First-principles data

- CuPtO2 in Pmna: MACE-MPA-0 (machine-learned potential) unit-cell volume (8 atoms) 96.15 Å³
- ZnCaSe2 in P3m1: DFT (PBE) unit-cell volume 117.9 Å³, number of atoms in the cell 4, volume per atom 29.46 Å³
- NaCl-type LaP: DFT (PBEsol) unit-cell volume (Z = 4) 213.4 Å³
- Ni7Sb in Fm-3m: PET-OMat-S (machine-learned potential) unit-cell volume 378.6 Å³, number of atoms in the cell 32
- Zn2Cd2Se3Te in R3m: DFT (LDA) unit-cell volume (hexagonal axes, 24 atoms) 624.7 Å³
- ZrCrN2 in P-3m1: PET-OMat-S (machine-learned potential) (remark: not the ground state) unit-cell volume 43.45 Å³, number of atoms in the cell 4
- AuSbSe2 in R-3m: DFT (PBEsol) unit-cell volume (hexagonal axes) 359.7 Å³, number of atoms in the cell 12
- CuPt-ordered Ga2AsSb in R3m: PET-MAD-S 1.6 (machine-learned potential) unit-cell volume (hexagonal axes, 12 atoms) 310.0 Å³
- CrY2Rb3Se6 in C2/m: r2SCAN+rVV10 unit-cell volume 679.2 Å³, number of atoms in the cell 24
- NbTaHf2Ge2 in Immm: DFT (PBEsol) (remark: doubtful: it relaxed to a cell whose proportions differ from the given one's by over 8%) unit-cell volume (12 atoms) 214.2 Å³, volume per atom 17.85 Å³
- InAlN2 in P-4m2: PET-OMat-S (machine-learned potential) unit-cell volume 52.48 Å³, number of formula units Z 1, volume per atom 13.12 Å³
- Mg5InGa6Al3Te20 in C2: DFT (r2SCAN) unit-cell volume 2319 Å³, number of formula units Z 2
- Ca2AuO2Br in R-3m: MACE-MPA-0 (machine-learned potential) unit-cell volume (hexagonal axes, 18 atoms) 367.8 Å³
- TaAlO4 in I41md: DFT (r2SCAN) unit-cell volume (Z = 4) 247.4 Å³
- Mo5TaTi2 in I4/mmm: DFT (PBEsol) unit-cell volume 248.4 Å³, number of atoms in the cell 16
- Mo2ScO6 in P42/mnm: DFT (r2SCAN) unit-cell volume 207.0 Å³, number of atoms in the cell 18